Computed values

Crystal; Space group; Case; Theory; Remark; Result
wurtzite-derived Zn3MoN4; -; -; r2SCAN; signs depend on the cell's orientation; "ionic part of the EO coefficient r51 -0.64 pm/V; ionic part of the EO coefficient r13 -0.57 pm/V; ionic part of the EO coefficient r33 0.03 pm/V; ionic part of the EO coefficient r23 -0.24 pm/V; ionic part of the EO coefficient r42 -0.15 pm/V"
BaSe2S; P-421m; -; HISS; -; Debye temperature from elastic wave velocities 217.8 K
Ca3TaN3; Cmcm; -; r2SCAN shifted to the HSE06 gap; -; "static refractive index n(0) 3.04; optical permittivity ε_opt 9.23; long-wavelength birefringence 1.638; refractive-index anisotropy at 589 nm 1.533; absorption threshold for vertical transitions at α = 1 μm⁻¹ 1.19 eV"
Ag2BeSnS4; I-4; ion: Ag, by: vacancy, directions: 1; r2SCAN+rVV10 (on a learned potential's structures, which DFT didn't relax again where its forces were small, with any size correction from that potential's own relaxations); -; Em(V_Ag) along the lowest-barrier path 0.45 eV
Sr2Cu4GaGe3; P-4m2; -; r2SCAN; -; "electric field gradient Vzz at Sr 2.20 ×10²¹ V/m²; electric field gradient asymmetry η at the strontium nucleus 0.52; Sr NQCC (absolute value) 16.2 MHz; highest nuclear quadrupole resonance frequency of strontium 2.65 MHz; electric field gradient Vzz at Ga -6.25 ×10²¹ V/m²; electric field gradient asymmetry η at the gallium nucleus 0.00"
NaBiTiO4; P2/c; -; r2SCAN+rVV10; -; theoretical bandgap energy 2.85 eV
TmIn3 (110) (Pm-3m) on As2Te3 (001) (C2/m); -; -; r2SCAN+rVV10; -; "shortest interfacial contact distance 2.70 Å; dipole potential step across the interface -0.782 eV"
Ba2AgN; R3m; -; r2SCAN+rVV10; -; bulk modulus B0 35 GPa
Sb1.467Al2.533C3; R-3m; random-alloy phase; r2SCAN; The cell didn't keep the structure that is given, since its atoms moved up to 1.2 Å from their sites, so its values are those of a distorted form; "energy of mixing 68.1 meV per atom; regular-solution interaction parameter 0.513 eV per shared site; density 4.59 g/cc; relative volume of mixing ΔV_mix/V_Vegard 2.4 %"
YMnS3; Pnma; -; r2SCAN; elastically unstable; density 4.29 g/cc
AgCuZnSnTe4; I-4; -; r2SCAN+rVV10; -; E_hull (compound itself excluded from the hull) 17 meV per atom
LiYS2; P-3m1; -; PBEsol; -; "softest optical mode frequency at q = 0 (negative if unstable) 112.2 cm^-1; average ε∞ 6.268; n_avg (long-wavelength limit, mean over directions) 2.504; birefringence (ne − no) -0.261"
Sr5CaSe6; C2/m; free holes; HSE06 + SOC; -; "largest ratio of power factor to scattering time at room temperature 6.2 ×10¹⁰ W/(m K² s); largest ratio of power factor to scattering time at 600 K 16 ×10¹⁰ W/(m K² s); largest ratio of power factor to scattering time at 900 K 30 ×10¹⁰ W/(m K² s)"
MgFeGe4; I4/mcm; -; r2SCAN; -; "elastic constant C11 186 GPa; elastic constant C12 2.7 GPa; elastic constant C13 28.0 GPa; elastic constant C33 89.3 GPa; elastic constant C44 54.3 GPa; elastic constant C66 76.7 GPa"
LiCu2Si; Fm-3m; at 5 GPa; PET-OMAD-S (machine-learned potential); -; "speed of sound (longitudinal, polycrystalline) 5.813 km/s; speed of sound (shear waves, polycrystal) 3.064 km/s; Debye temperature from elastic wave velocities 458.8 K"
SrAl2(PO4)2F2; P212121; -; r2SCAN; -; "bulk-to-shear modulus ratio 1.69; longitudinal wave velocity 7.60 km/s; transverse wave speed cT 4.37 km/s; mean acoustic wave velocity 4.85 km/s; characteristic Debye temperature Θ 641 K; lower limit of lattice thermal conductivity 1.8 W m-1 K-1"
Fe2O(PO4); C2/c; at 600 K; r2SCAN+U; -; "lattice contribution to the thermal conductivity along a within one grain of size 100 nm 2.6 W m-1 K-1; lattice thermal conductivity κL of an individual 100 nm crystallite along the b axis 2.5 W m-1 K-1; grain-interior phonon thermal conductivity parallel to c at 100 nm grain size 2.0 W m-1 K-1"
CaCu3Ni4O12; Im-3; -; r2SCAN+U; -; formation energy -1.04 eV/atom
Ba2(C3O3N3)(OCN); P-1; at 300 K; r2SCAN; -; frequency at which the normalised accumulated lattice thermal conductivity reaches 50% 39 cm^-1
LiNbO2 (0001) (P63/mmc)/ZnTiO3 (0001) (R-3) heterointerface; -; -; r2SCAN+rVV10 with HSE06 band edges; -; "valence band lineup (LiNbO2 measured from ZnTiO3) 3.49 eV; conduction band lineup (LiNbO2 measured from ZnTiO3) 1.09 eV"
Mg2ZnSn2; Ibam; -; r2SCAN; -; "unscreened intraband plasma energy 5.41 eV; minimum Drude plasma frequency over polarization directions 4.42 eV; first (lowest) plasmon energy 12.88 eV; solar absorptance of an opaque sample 31 %; fraction of daylight transmitted by a 10-nm-thick film 12 %; energy width ΔE of the hyperbolic window 0.00 eV"
Ni12Zn4N3; Im-3m; -; r2SCAN; -; average volume per atom 10.4 Å^3/atom
Nb6FeSn; Pm-3; 119Sn Mössbauer effect; r2SCAN; -; "δIS (Sn, rel. to CaSnO3 or SnO2) 1.46 mm/s; quadrupolar splitting for Sn -0.01 mm/s; electric field gradient Vzz at Sn 0.133 ×10²¹ V/m²; electric field gradient asymmetry η at the tin nucleus 0.05"
galena (PbS); Fm-3m; La on Pb's site; DD-RSH-CAM; further charges may be stable; "(+/0) defect level above the top of the valence band 0.57 eV; donor ionization energy (+/0) 0.00 eV"